DFT results

Calculations on Y11RhF36 (space group P1) with PBE0 yield a net magnetic moment of 0.00 μB per atom.
With PBEsol+SOC, we obtain for NiAs-type rhodium monotelluride a resistivity at 300 K (a) of 24 μΩ cm and a resistivity at 300 K (c) of 23 μΩ cm.
Calculations on a chemically disordered alloy of AgInₓRh₁₋ₓO₂ (x = 0.233) (space group #166) with HSE06 yield a theoretical band gap with spin-orbit coupling of 2.44 eV, a theoretical least direct gap of 2.88 eV and a theoretical gap bowing of 0.35 eV.
Calculations on KLuFeO3 (space group Cmcm) with r2SCAN+U yield a net magnetic moment of 0.00 μB per atom.
Calculations on the titanium tantalum zirconium nitride TiTa₃Zr₂N₆ (space group #155) with PET-OMat-S (machine-learned potential) yield a lowest optical phonon at the zone centre (negative if imaginary) of 149.8 cm⁻¹.
Calculations on CB electrons in cadmium indium tin arsenide CdIn₂SnAs₄ (space group #121) with HSE06+SOC yield a highest power factor over relaxation time (300 K) of 0.58 ×10¹⁰ W/(m K² s), a highest power factor over relaxation time (600 K) of 1.7 ×10¹⁰ W/(m K² s) and a highest power factor over relaxation time (900 K) of 3.3 ×10¹⁰ W/(m K² s).
With r2SCAN, we obtain for the Rh-Pt-Ga compound RhPt₃Ga (space group #63) a volume of 14.7 Å³ per atom.
With r2SCAN, we obtain for the hafnium titanium nitride HfTi₃N₄ (space group #65) a rms displacement at 298 K (N, a) of 0.058 Å, a rms displacement at 298 K (N, b) of 0.061 Å and a rms displacement at 298 K (N, c) of 0.058 Å.